Simulation summary

Q: What does r2SCAN + spin-orbit coupling give for tetragonal TaVMn₂Fe₂Ge₂ in P-4m2?
A: The Ta orbital moment for magnetization along the c axis is 0.000 μ_B, the V orbital moment for magnetization along the c axis is -0.016 μ_B, the Fe orbital moment for magnetization along the c axis is 0.057 μ_B, the tantalum orbital moment m_orb for S ∥ a is -0.044 μ_B and the vanadium orbital moment m_orb for S ∥ a is -0.029 μ_B.

Q: What does r2SCAN give for tetragonal EuCuTeF in P4/nmm?
A: The ⟨q_Bader⟩(Eu) is 1.56 e, the ⟨q_Bader⟩(Cu) is 0.21 e, the ⟨q_Bader⟩(Te) is -0.92 e and the ⟨q_Bader⟩(F) is -0.86 e.

Task: estimate the HSE06 result for tetragonal Ba₂Se₃ in I4₁md.
Answer: calculated band-gap energy 1.55 eV

Task: estimate the r2SCAN result for Li2CuCl4 in C2/m.
Answer: hole band mass in a direction inclined at 16° to [001] 2.2 m_0, hole effective mass along b 4.5 m_0 and hole effective mass at 16° from the normal to the bc plane 8.0 m_0